When Bi₂S₆O₂₁ (100) (space group P1̄) (terminated by 2 O (out of SO₂) over O (out of SO), O, S (out of SO), S (out of SO₂) and 2 O, from the bulk band edges) is calculated with HSE06, the surface ionization potential (IP) is 9.6 eV.
We ran HLE17 on a Te dopant on a S site (site 1 of 3) in a sheet of ordered PtS₁.₅Se₀.₅ (5.56% Te) (remark: doubtful) and found that its ionization potential (IP) is 7.3 eV.
When Na₄UO₅ (001) (space group I4/m) (9.2 Å film) is calculated with PBEsol, the surface ionization potential (IP) is 4.1 eV.
When ordered InSb₀.₅As₀.₅ (112) (space group P4̄m2) is calculated with r2SCAN+rVV10, the surface ionization potential (IP) is 4.9 eV.
When Sr₆Te₃SeS₂ (101̄) (space group C2/m) (terminated by Sr₆Te₃SeS₂ over Sr₆Te₃SeS₂, from the bulk band edges) is calculated with r2SCAN+rVV10, the surface ionization potential (IP) is 4.5 eV.
We ran r2SCAN on LiRhF₆ (0001) (space group R3̄) (terminated by half a layer of Li over 3 F, from the bulk band edges) and found that its surface ionization potential (IP) is 9.1 eV.
We ran HSE12s on Al₃As₂Sb (101̄0) (space group P6₃mc) (7.1 Å film) and found that its surface ionization potential (IP) is 5.3 eV.
When the (10-10) surface of CdSn3Se4 (space group R-3m) (3.6 Å film) is calculated with r2SCAN, the surface ionization potential (IP) is 4.6 eV.
We ran HSE06 on Mg₂InPN₄ (230) (space group Pmn2₁) (terminated by MgIn (out of Mg₄In₂P₂N₄) over N, N, Mg₃InP₂N₄ (out of Mg₄In₂P₂N₄) and N, from the bulk band edges) and found that its surface ionization potential (IP) is 5.0 eV.
When Ba₃FeSbO₇ (100) (space group I4mm) is calculated with r2SCAN+U, the surface ionization potential (IP) is 4.1 eV.
When the (001) surface of AgVP2O7 (space group P21/c) (ending in 2 O over P2O, 2 O and O, from the bulk band edges) is calculated with r2SCAN+U, the surface ionization potential (IP) is 8.9 eV.
We ran LDA on the (100) surface of Cs2MoOCl5 (space group I4mm) (14.3 Å film) and found that its surface ionization potential (IP) is 5.1 eV.